DFT results

## Zr2V3Co [R-3m]
DFT (r2SCAN) results
convex hull distance ΔE_hull: 12 meV atom⁻¹
cohesive energy Ec: 5.12 eV/atom
N(EF): 0.60 per eV per atom
bare Sommerfeld coefficient: 8.52 mJ/(mol K²)
crystal density: 6.91 g/cm³

## Ta3V8Mo [P3m1]
DFT (r2SCAN) results
convex hull distance ΔE_hull: 15 meV atom⁻¹
cohesive energy Ec: 5.69 eV/atom
N(EF): 0.55 per eV per atom
bare Sommerfeld coefficient: 15.6 mJ/(mol K²)
crystal density: 9.83 g/cm³
formation enthalpy with spin-orbit coupling: -0.117 eV/atom

## Cu3VTeS3 [R3m]
DFT (r2SCAN) results
heat capacity Cv at 50 K: 48.8 J/(mol K)
heat capacity Cv at 100 K: 105.6 J/(mol K)
heat capacity Cv at 200 K: 160.8 J/(mol K)
heat capacity Cv at 298 K: 179.2 J/(mol K)
heat capacity Cv at 600 K: 194.4 J/(mol K)
heat capacity Cv at 1000 K: 197.6 J/(mol K)

## MoCrP [P-62m]
DFT (r2SCAN) results
convex hull distance ΔE_hull: 85 meV atom⁻¹
cohesive energy Ec: 4.56 eV/atom
N(EF): 0.66 per eV per atom
bare Sommerfeld coefficient: 4.68 mJ/(mol K²)
crystal density: 7.63 g/cm³

## Ac3NiGa2O9 [P-3m1]
r²SCAN+U results
convex hull distance ΔE_hull: 20 meV atom⁻¹
N(EF): 0.08 per eV per atom
bare Sommerfeld coefficient: 2.7 mJ/(mol K²)
crystal density: 9.30 g/cm³
formation enthalpy with spin-orbit coupling: -2.836 eV/atom

## AuCoO2 [R-3m]
DFT (PBEsol) results
entropy S at T = 298.15 K: 76.20 J/(mol K)

## Ru2Ni3Cu2 [R-3m]
PBEsol+DMFT results
electronic heat capacity coefficient: 55.482 mJ/(mol K²)

## NiPt5Zn2 [Pbam]
DFT (r2SCAN) results
convex hull distance ΔE_hull: 21 meV atom⁻¹
cohesive energy Ec: 4.85 eV/atom
N(EF): 0.71 per eV per atom
bare Sommerfeld coefficient: 13.44 mJ/(mol K²)
crystal density: 16.97 g/cm³
formation enthalpy with spin-orbit coupling: -0.331 eV/atom

## Mg2Sc2O5 [Cmcm]
PET-MAD, harmonic, at constant volume, on a structure that the potential relaxed and DFT didn't results
harmonic phonon heat capacity at 298 K calculated with a machine-learned potential: 169.2 J/(mol K)

## Ba3LaYS6 [R-3c]
r²SCAN+rVV10 results
heat capacity Cv at 50 K: 91 J/(mol K)
heat capacity Cv at 100 K: 180 J/(mol K)
heat capacity Cv at 200 K: 242 J/(mol K)
heat capacity Cv at 298 K: 258 J/(mol K)
heat capacity Cv at 600 K: 271 J/(mol K)
heat capacity Cv at 1000 K: 273 J/(mol K)

## Cs2Rb2ZnAs2 [R-3m]
r²SCAN+rVV10 results
heat capacity Cv at 50 K: 117.6 J/(mol K)
heat capacity Cv at 100 K: 151.2 J/(mol K)
heat capacity Cv at 200 K: 166.6 J/(mol K)
heat capacity Cv at 298 K: 170.8 J/(mol K)
heat capacity Cv at 600 K: 173.6 J/(mol K)
heat capacity Cv at 1000 K: 174.3 J/(mol K)

## Pt4Zn3Ga [I4/mmm]
DFT (r2SCAN) results
convex hull distance ΔE_hull: 13 meV atom⁻¹
cohesive energy Ec: 4.39 eV/atom
N(EF): 0.19 per eV per atom
bare Sommerfeld coefficient: 3.60 mJ/(mol K²)
crystal density: 15.22 g/cm³
formation enthalpy with spin-orbit coupling: -0.603 eV/atom